CoN [F-43m], at 6 GPa by PBEsol+DMFT => γ 4.870 mJ/(mol K²)
Li2Fe3SnO8 [Cc] by r²SCAN+U => phonon contribution to the entropy (T = 50 K) 8 J/(mol K), phonon contribution to the entropy (T = 100 K) 42 J/(mol K), phonon contribution to the entropy (T = 200 K) 137 J/(mol K), phonon contribution to the entropy (T = 298 K) 231 J/(mol K), phonon contribution to the entropy (T = 600 K) 440 J/(mol K), phonon contribution to the entropy (T = 1000 K) 609 J/(mol K)
BaAg3Au [I4mm, tetragonal] by DFT-r2SCAN => ΔE_hull 56 meV per atom, cohesive energy per atom 3.11 eV per atom, DOS(EF) 0.29 per eV per atom, unenhanced Sommerfeld coefficient γ 3.45 mJ/(mol K²), crystallographic density Dx 8.90 g/cm³, formation energy per atom including spin-orbit coupling -0.291 eV per atom
SnO2-In2O3-SiO2-ZnO glass (15.6 mol% SiO2, 11.1 mol% In2O3 and 10 mol% ZnO, balance SnO2) by r²SCAN+rVV10 (remark: a learned potential made the glass) => phonon contribution to the entropy at 300 K 2.38 k_B per atom, ZPVE 71.8 meV per atom
TiSi [P4/mmm, tetragonal] by PBEsol+DMFT => γ 2.722 mJ/(mol K²)
Hf4CoP [P4/mcc, tetragonal] by DFT-r2SCAN => phonon contribution to the entropy (T = 50 K) 25.8 J/(mol K), phonon contribution to the entropy (T = 100 K) 81.6 J/(mol K), phonon contribution to the entropy (T = 200 K) 166.2 J/(mol K), phonon contribution to the entropy (T = 298 K) 221.4 J/(mol K), phonon contribution to the entropy (T = 600 K) 323.4 J/(mol K), phonon contribution to the entropy (T = 1000 K) 399.6 J/(mol K)
HfPtZn2 [Cmcm, orthorhombic] by DFT-r2SCAN => ΔE_hull 18 meV per atom, cohesive energy per atom 4.42 eV per atom, DOS(EF) 0.28 per eV per atom, unenhanced Sommerfeld coefficient γ 2.64 mJ/(mol K²), crystallographic density Dx 12.94 g/cm³, formation energy per atom including spin-orbit coupling -0.671 eV per atom
Mo2AlC MAX phase [P63/mmc, hexagonal] by PBEsol+DMFT => γ 4.896 mJ/(mol K²)